DFT results

According to DFT (r2SCAN), Li3NbS4 (space group P-43m) has a volume of the unit cell of 222.1 Å³ and a number of formula units Z of 1. According to r²SCAN+rVV10, Ga2Lu2La (space group I4/mmm) has a cell volume V of 256.7 Å³, a number of formula units Z of 2 and a volume per atom of 25.67 Å³. At the r²SCAN+U+rVV10 level, VBr3 (space group Ama2) shows a unit-cell volume of 848.0 Å³ and a number of atoms in the cell of 32. According to DFT (r2SCAN), BaMn2NAs (space group I4mm) (remark: doubtful) has a conventional cell volume of 169.0 Å³ and a number of formula units Z of 2. According to vdW-DF-cx, CrS (space group C2/c) has a unit cell volume (8 atoms) of 109.1 Å³. According to DFT (PBEsol), AgY (space group Cmcm) has a volume of the unit cell of 187.3 Å³ and a number of atoms in the cell of 8. According to hybrid DFT (HSE06), Ag2GeSeTe2 (space group Cmc2_1) has a volume of the unit cell (24 atoms) of 708.8 Å³. At the r²SCAN+rVV10 level, UBaKS4 (space group I4mm) shows a volume of the conventional unit cell of 420.3 Å³ and a number of formula units Z of 2. According to DFT-LDA, WC-type ZrTe has a volume of the unit cell (2 atoms) of 45.95 Å³. According to PBE+U, Ti2NiCoO6 (space group R3) has a unit-cell volume (hexagonal axes) of 313.8 Å³, a number of atoms in the cell of 30 and a volume per atom of 10.46 Å³. According to DFT (r2SCAN), TaNa3Se4 (space group I-42m) has a conventional cell volume of 513.4 Å³, a number of atoms in the cell of 16 and a volume per atom of 32.09 Å³. According to DFT (r2SCAN), BaCa2Sc4O9 (space group R-3m) has a unit cell volume (hexagonal axes, 48 atoms) of 668.2 Å³ and a volume per atom of 13.92 Å³.